Simulation summary

r2SCAN gives Er(SO4)(OH) (P21/c) a splitting of the top two valence bands of 0.00 eV.
evGW@r2SCAN gives Co substituting for Sc in ScAlO3 perovskite (Pnma) (1 in 8) (remark: doubtful) a calculated largest E_g near the Fermi energy of 4.699 eV.
HSE06 gives the (001) face of BaCuGa2 (Cmcm) (film thickness 10.6 Å) a workfunction of 3.6 eV.
r2SCAN predicts that Ag3Zn4 (P63/m) has a dip position in the reflection spectrum of 520 nm and a reflectance at the dip minimum of 56 %.
HSE06 with r2SCAN's spin-orbit shift predicts that Mo0.75W0.25Se2 on SnS has a calculated energy gap of the bottom layer of 2.126 eV and a calculated energy gap of the top layer of 1.776 eV.
vdW-DF-cx gives LaPtNiAl (R3m) a V/N of 19 Å3/atom.
r2SCAN predicts that GdV6Sn6 (P6/mmm) has a mean force-constant self-term for Gd of 117 N/m, a mean force-constant self-term for V of 137 N/m and a mean force-constant self-term for Sn of 130 N/m.
r2SCAN gives Pd7Zn3 (C2/m) a Pd 4d partial density of states at the Fermi level per eV per Pd atom of 0.41 and a Zn 3d partial density of states at the Fermi level per eV per Zn atom of 0.007.